La5SrF17 (Cm, No. 8); hybrid DFT (HSE06); calculated energy band gap 8.88 eV
FeB (Cmcm), (100) surface, 8.5 Å film; MS-B86bl; density of states N(E) averaged over approximately EF ± 0.2 eV 0.660 states/eV per atom; spin polarisation near the Fermi level -46.17 %; largest atomic spin magnetic moment 2.149 μB